r2SCAN+rVV10 run on hexagonal YGa2(10-11) with a cubic scandium monoselenide (100) overlayer, coincidence cell 2 finished: work of separation (WoS) = 1.35 J/m^2, shortest interatomic distance across the interface = 2.75 Å, work function of ScSe minus that of YGa2 = -1.12 eV
r2SCAN+rVV10 run on tetragonal AlInP2(100) [zincblende (110)] with a hexagonal SrAgP(10-10) overlayer finished: work of separation (WoS) = 0.846 J/m^2, shortest interatomic distance across the interface = 2.35 Å, interface dipole = -1.03 eV
r2SCAN+rVV10 run on rhombohedral yttrium oxyfluoride (0001) with a cubic rhodium silicide (100) overlayer, coincidence cell 2 (remark: this method failed a lab check: work of separation) finished: work of separation (WoS) = 0.508 J/m^2
r2SCAN+rVV10 run on rhombohedral indium fluoride (0001) with a fcc platinum(111) overlayer (remark: this method failed a lab check: work of separation) finished: work of separation (WoS) = 0.555 J/m^2
r2SCAN+rVV10 run on P213 PtAl(100) on I4/mmm Mn2Au(001) finished: work of separation (WoS) = 3.52 J/m^2, shortest interatomic distance across the interface = 2.54 Å, work function of PtAl minus that of Mn2Au = 0.65 eV
r2SCAN+rVV10 run on orthorhombic distrontium silicide (001) with a hexagonal gallium nitride (10-10) overlayer, coincidence cell 2 finished: work of separation (WoS) = 1.47 J/m^2, shortest interatomic distance across the interface = 2.39 Å, interface dipole = 1.63 eV
r2SCAN+rVV10 run on hexagonal Ti2AlC(0001) with a tetragonal Ir3Si(101) overlayer finished: work of separation (WoS) = 6.28 J/m^2, shortest interatomic distance across the interface = 2.43 Å, work function of Ir3Si minus that of Ti2AlC = 0.36 eV
r2SCAN+rVV10 run on trirutile magnesium antimonate (001) with a cubic barium stannate (100) overlayer, coincidence cell 2 finished: work of separation (WoS) = 1.96 J/m^2, shortest interatomic distance across the interface = 1.93 Å, interface dipole = -1.00 eV
r2SCAN+rVV10 run on BL LuPS4 (remark: this method failed a lab check: work of separation) finished: reversible work of separation per unit interface area = 0.227 J/m^2
r2SCAN+rVV10 run on cubic germanium(110) with a tetragonal barium calcium tungstate (001) overlayer, coincidence cell 4 finished: work of separation (WoS) = 1.04 J/m^2, shortest interatomic distance across the interface = 1.87 Å, interface dipole = -3.02 eV
r2SCAN+rVV10 run on tetragonal copper indium sulfide (110) with a perovskite calcium stannate (100) overlayer finished: work of separation (WoS) = 1.22 J/m^2, shortest interatomic distance across the interface = 2.14 Å, interface dipole = -0.146 eV
r2SCAN+rVV10 run on orthorhombic germanium difluoride (101) with a fcc aluminum(111) overlayer (remark: this method failed a lab check: work of separation) finished: work of separation (WoS) = 0.541 J/m^2
r2SCAN+rVV10 run on rhombohedral Bi2GeTe4(0001) with a hexagonal silicon nitride (10-10) overlayer finished: work of separation (WoS) = 0.71 J/m^2, shortest interatomic distance across the interface = 2.19 Å, interface dipole = 0.70 eV
r2SCAN+rVV10 run on zinc-blende zinc telluride (110) with a cubic cadmium fluoride (110) overlayer finished: work of separation (WoS) = 0.513 J/m^2, shortest interatomic distance across the interface = 1.91 Å, interface dipole = -1.19 eV
r2SCAN+rVV10 run on rhombohedral copper aluminum oxide (01-12) with an AuCu3-type TmIn3(100) overlayer (remark: this method failed a lab check: work of separation) finished: work of separation (WoS) = 1.21 J/m^2
r2SCAN+rVV10 run on tetragonal thorium oxysulfide (001) with a hexagonal niobium diboride (10-11) overlayer (remark: this method failed a lab check: work of separation) finished: work of separation (WoS) = 0.98 J/m^2
r2SCAN+rVV10 run on trigonal hafnium diselenide (0001) with a tetragonal barium ditelluride (112) overlayer finished: work of separation (WoS) = 0.359 J/m^2, shortest interatomic distance across the interface = 3.32 Å, interface dipole = -1.01 eV
r2SCAN+rVV10 run on P63/mmc Mg(0001) on P63/mmc Ta4AlC3(0001) finished: work of separation (WoS) = 3.23 J/m^2, shortest interatomic distance across the interface = 3.04 Å, work function of Mg minus that of Ta4AlC3 = -1.06 eV
r2SCAN+rVV10 run on half-Heusler YNiSb(100) with an orthorhombic Nb5B6(010) overlayer (remark: this method failed a lab check: work of separation) finished: work of separation (WoS) = 2.96 J/m^2
r2SCAN+rVV10 run on tetragonal tin dioxide (100) with an antifluorite sodium oxide (110) overlayer, coincidence cell 3 finished: work of separation (WoS) = 1.37 J/m^2, shortest interatomic distance across the interface = 1.96 Å, interface dipole = -2.74 eV
r2SCAN+rVV10 run on fluorite calcium fluoride (111) with an orthorhombic red lead (110) overlayer, coincidence cell 2 finished: work of separation (WoS) = 0.257 J/m^2, shortest interatomic distance across the interface = 2.81 Å, interface dipole = 0.194 eV
r2SCAN+rVV10 run on hexagonal aluminum nitride (11-20) with an orthorhombic dicobalt silicide (001) overlayer (remark: this method failed a lab check: work of separation) finished: work of separation (WoS) = 2.18 J/m^2
r2SCAN+rVV10 run on cubic Mo3Ga(110) with a bcc lithium(110) overlayer, coincidence cell 4 finished: work of separation (WoS) = 2.38 J/m^2, shortest interatomic distance across the interface = 2.62 Å, work function of Li minus that of Mo3Ga = -0.621 eV
r2SCAN+rVV10 run on cubic sodium chloride (100) with a tetragonal titanium trialuminide (001) overlayer, coincidence cell 2 (remark: this method failed a lab check: work of separation) finished: work of separation (WoS) = 0.328 J/m^2